Task: estimate the r2SCAN+rVV10 result for As$_2$Ge (Pbam, orthorhombic).
Answer: bulk modulus 27 GPa